DFT results

| compound | symmetry | case | functional | remark | result |
|---|---|---|---|---|---|
| Hf4GaGeC2 | P-6m2 | - | r2SCAN | - | theoretical Eg^SOC 0.00 eV |
| Pt6Ga8Al | R-3 | - | r2SCAN | - | volume per atom 16.3 Å³ per atom |
| Hf2Ta2Al3 | #191 | - | r2SCAN | - | theoretical Eg^SOC 0.00 eV |
| stephanite (Ag5SbS4) | - | hole carriers | r2SCAN + SOC | The undoped crystal's own electrons and holes change the coefficient by 10 μV/K or more up to 10¹⁸ per cm³ at 900 K, and the second set's often at heavier doping and lower temperature too. Those values hang on the gap, and on giving electrons and holes the same relaxation time. r2SCAN usually makes a gap too narrow. HSE06 gives these bands a gap of 1.54 eV | thermoelectric power (TEP) at 300 K with doping of 1e+18 per cubic centimetre 598 uV/K; thermoelectric power (TEP) at 300 K with doping of 1e+19 per cubic centimetre 402 uV/K; thermoelectric power (TEP) at 300 K with doping of 1e+20 per cubic centimetre 222 uV/K; thermoelectric power (TEP) at 300 K with doping of 1e+21 per cubic centimetre 63 uV/K |
| MgCaO2 | #59 | - | HSEsol | - | theoretical direct band gap 5.801 eV |
| In2ONF | #73 | - | r2SCAN+rVV10 | - | bulk modulus 147 GPa |
| Ba2SnSbAs | #11 | - | r2SCAN + SOC | The undoped crystal's own electrons and holes change the coefficient by 10 μV/K or more up to 10¹⁹ per cm³ at 300 K, up to 10²⁰ at 600 K and up to 10²⁰ at 900 K, and the second set's often at heavier doping and lower temperature too. Those values, of which some even have their sign reversed, hang on the gap, and on giving electrons and holes the same relaxation time. r2SCAN usually makes a gap too narrow. HSE06 gives these bands a gap of 0.28 eV | intrinsic conductivity normalised by the relaxation time τ at 300 K 0.21 ×10¹⁸ per Ω m s; intrinsic conductivity normalised by the relaxation time τ at 600 K 1.3 ×10¹⁸ per Ω m s; intrinsic conductivity normalised by the relaxation time τ at 900 K 3.0 ×10¹⁸ per Ω m s |
| Janus SnSSe | P3m1 | sheet, 5 layers | GLLB-SC | - | theoretical direct band gap 1.215 eV |
| As2TeSeI2 | #6 | - | r2SCAN+rVV10 shifted to the HSE06 gap | - | static refractive index n(0) 3.61; electronic dielectric constant 13.1; refractive index at 589 nm 5.15; long-wavelength Δn 0.623; optical birefringence at 589 nm 2.463; direct-transition absorption onset at α = 1 × 10⁴ cm⁻¹ 1.60 eV |
| Ba2ScO3F | I4mm | Cl on O's site, site 2a at 0 0 0.48 | HSE06 | further charges may be stable | trap level Et − Ev (+/0) 5.01 eV; trap depth Ec − Et (+/0) 0.02 eV |
| MgZn2P2 | P-3m1 | (11-20) surface, 3.9 Å film | HSE06+BSE | - | binding energy of the lowest zero-momentum exciton 0.601 eV; optical gap (lowest bright exciton) 1.567 eV |
| (101)-oriented TiSi contact on (001)-oriented silicon, with germanium substituted for silicon at the interface | - | 1.69 × 10¹⁴ atoms per square centimeter | r2SCAN | an idealized interface; this method failed its lab check | ΔE (substituting for Si in bulk TiSi, relative to the main interface site) 0.38 eV |
| MgY2Zn | #225 | - | MACE-MPA-0 (machine-learned potential) | - | wavenumber of the lowest-lying optical phonon at the Brillouin zone centre (negative if imaginary) 90.27 cm⁻¹ |
| ZnSb | Imm2 | - | r2SCAN+rVV10 | - | ⟨V_Bader⟩(Zn) 17.8 Å³; ⟨V_Bader⟩(Sb) 32.9 Å³ |
| zircon-type ZrSiO4(110)/cubic RuAl(100) stack | - | - | r2SCAN+rVV10 | this method missed its lab check | bulk-crystal DC dielectric constant of the film material in the thickness direction 12.5; electronic contribution to the film material's bulk dielectric constant along the normal 3.83 |
| Sm3MnGaS7 | #173 | evaluated at temperature T = 600 K | r2SCAN | - | frequency at 50% cumulative lattice thermal conductivity for 100 nm grains 38 cm⁻¹; frequency at 90% cumulative lattice thermal conductivity for 100 nm grains 94 cm⁻¹ |
| TaIr | #51 | Cr substituting for Ir (Cr(Ir)) (site 1 of 2), substituted fraction x = 1/12 | OFR2 | - | electronic density of states near the Fermi level (within about 0.4 eV) 0.795 states/eV per atom |
| Zr3Fe3N | #227 | - | r2SCAN | - | formation energy from the elements -0.68 eV per atom |
| FePdPt2 | #123 | +0.75% [110] uniaxial strain | EAM (force field) | - | E_strained − E_unstrained 0.514 meV per atom; tension-positive uniaxial stress 1.563 GPa |
| Sr2Pd4CuAs3 | #115 | - | r2SCAN | - | size of the Cu NMR quadrupolar coupling CQ 15.3 MHz; highest-frequency Cu NQR line 7.67 MHz |
| La3Mg4Rh4 | Immm | - | r2SCAN | - | average QTAIM charge of La 1.32 e; average QTAIM charge of Mg 1.42 e; average QTAIM charge of Rh -2.41 e |
| BaGa2B2O7(111) surface | #63 | terminated by a half-occupied layer of O over GaB, O, O, a half-occupied layer of O and BO, from the bulk band edges | r2SCAN | - | surface electron affinity 2.91 eV |
| fcc Pd(111)/hexagonal Zr(0001) stack | - | - | r2SCAN+rVV10 | - | interfacial work of separation 5.38 J/m²; shortest nearest-neighbor distance across the interface 2.49 Å; contact potential difference Φ(Pd) − Φ(Zr) 0.899 eV |
| Zr6RuAlC4 | P-6m2 | - | PET-MAD-S 1.6 (machine-learned potential) | without LO-TO splitting | highest optical phonon frequency at Γ 611 cm⁻¹ |